Task: estimate the rev-vdW-DF2 result for Mg2ZnCdTe4 [Pm] (+1.2% biaxial strain in the (001) plane).
Answer: calculated energy band gap 1.30 eV

Task: estimate the r2SCAN meta-GGA result for a defect pair of Mg at the In position and an O monovacancy (MgIn–VO) in bixbyite In<sub>2</sub>O<sub>3</sub>.
Answer: pairing energy (Mg<sub>In</sub>[-] + V<sub>O</sub>[2+] → (Mg<sub>In</sub>–V<sub>O</sub>)[+], positive = bound) 1.08 eV

Q: What does r2SCAN+rVV10 give for SbSe<sub>3</sub>Y [P2<sub>1</sub>/m]?
A: The elastic constant C<sub>44</sub> is 10.2 GPa, the elastic constant C<sub>55</sub> is 12.0 GPa, the elastic constant C<sub>66</sub> is 24.5 GPa, the elastic constant C<sub>15</sub> is 2.0 GPa, the elastic constant C<sub>25</sub> is -0.5 GPa and the elastic constant C<sub>35</sub> is -1.5 GPa.

Task: estimate the r2SCAN+rVV10 with HSE06 band edges result for vanadium at the In position in AgIn<sub>2</sub>SbTe<sub>2</sub> [Cmc2<sub>1</sub>] (growth conditions giving the lowest defect formation energy) (remark: further charges may be stable).
Answer: formation energy ΔE<sub>f</sub> with the Fermi level at the center of the bandgap 0.97 eV